Computed values

InGeF3 (space group P21) / hybrid DFT (HSE06) / theoretical electronic band gap: 2.56 eV
LaSbS4 (space group I41/a) / hybrid DFT (HSE06) / theoretical electronic band gap: 1.39 eV
Ba2RuPdZn (space group Imm2) / DFT (r2SCAN) / theoretical electronic band gap: 0.00 eV
RuPdZnGa (space group #47) / DFT (r2SCAN) / theoretical electronic band gap: 0.00 eV